First-principles data

[PET-OMat-S (machine-learned potential)] aluminum antimonide (AlSb) (Cmcm): volume of the unit cell (Z = 4) = 197.4 Å³
[DFT (r2SCAN)] MgZn4S2Se3 (R3m): volume of the unit cell (hexagonal axes) = 661.4 Å³, number of formula units Z = 3
[DFT (r2SCAN)] T2-Ta5SiB2: volume of the unit cell = 446.1 Å³, number of formula units Z = 4, volume per atom = 13.94 Å³
[DFT (r2SCAN)] aluminum nitride (AlN) (F-43m): volume of the unit cell = 83.44 Å³, number of formula units Z = 4, volume per atom = 10.43 Å³
[DFT (r2SCAN)] RbYS2 (R-3m): volume of the unit cell (hexagonal axes) = 328.8 Å³, number of formula units Z = 3
[DFT (r2SCAN)] zinc-blende tin carbide (F-43m): volume of the unit cell (Z = 4) = 127.9 Å³, volume per atom = 15.99 Å³
[DFT (r2SCAN)] NbCu3 (Fm-3m): volume of the unit cell = 210.3 Å³, number of atoms in the cell = 16
[MACE-MPA-0 (machine-learned potential)] WMoO6 (Cmm2): volume of the unit cell (32 atoms) = 467.6 Å³